Simulation summary

Mg₆PtIn₂ (#189) was studied in r2SCAN meta-GGA, where its E_f equals -0.4 eV per atom.
ThTeS (#62) was studied in r²SCAN+rVV10, where its S-site Vzz equals 1.78 ×10²¹ V/m², its (Vxx − Vyy)/Vzz at the S site equals 0.00, its absolute value of the nuclear quadrupole coupling constant of sulfur equals 2.99 MHz and its maximum sulfur nuclear quadrupole resonance (NQR) frequency equals 1.50 MHz.
Ag₄Au₄Bi (#139) was studied in r2SCAN meta-GGA, where its L* equals 87, its a* (CIELAB colour) equals 0.00, its CIELAB b* equals 6 and its chroma in the CIE L*a*b* colour space equals 6.
La3Mg4Pd4 (Immm) was studied in r2SCAN meta-GGA, where its average volume per atom equals 23 A^3/atom.